Calculated properties

Task: estimate the PBEsol+DMFT at 600 K with a fixed double counting, paramagnetic result for Co5Ni (space group P-3m1) (double counting: fixed, kelvin: 600).
Answer: paramagnet's gap by DMFT 0.0 eV, mass enhancement by DMFT 3.5, electronic heat capacity coefficient γ by DMFT, per formula unit 272.4 mJ/(mol K²), paramagnet's largest lasting local moment along one axis by DMFT 1.2 μB and largest instantaneous local moment along one axis by DMFT 1.74 μB

Q: What does PBEsol+DMFT at 600 K with U = 6.8 eV, paramagnetic give for tetragonal spinel MnO₄V₂ (space group I4₁/a) (u: 6.8, double counting: following, kelvin: 600)?
A: The paramagnet's gap by DMFT is 1.0 eV, the paramagnet's largest lasting local moment along one axis by DMFT is 4.8 μB and the largest instantaneous local moment along one axis by DMFT is 4.84 μB.